Simulation summary

Within DFT (r2SCAN), a SeSnTe(010) slab (Pnma, no. 62) (film thickness 8.1 Å) (remark: doubtful: it includes the strain energy of another functional's geometry) is found to have a surface energy σ of 0.2 J/m^2.